{"formula": "LaMoGe3", "sg": "P63/mmc", "xc": "DFT (r2SCAN)", "Fermi-surface variation of the superconducting energy gap Δ calculated with r2SCAN [%]": 119, "coherence length ξ of the defect-free superconductor calculated with the r2SCAN functional [nm]": 51, "r2SCAN London penetration depth λ_L in the clean limit [nm]": 106, "λ⟨ω²⟩ (r2SCAN) [meV²]": 123, "r2SCAN logarithmically averaged phonon energy ħω_log [meV]": 4.8}